[r2SCAN+rVV10 with HSE06 band edges] CdSe(110) (F4̄3m) covered by CuAl(112̄) (C2/m) (remark: this method failed a lab check: a barrier's change between two metals on one substrate): electron barrier = -0.0583 eV, hole barrier = 1.45 eV
[optB86b-vdW] CoNiCuIn (space group Pmmm): density of states within about 0.4 eV of the Fermi level = 1.076 states/eV per atom, spin polarisation near the Fermi level = -50.49 %, largest spin moment on one atom = 0.957 μB
[r2SCAN] Ru₂NiZrB (space group #123): interband ε2 (3 eV) = 28, interband ε2 (5 eV) = 11
[r2SCAN] Fe₂V (space group #71) (remark: doubtful): lowest optical phonon at the zone centre (negative if imaginary) = 232.9 cm⁻¹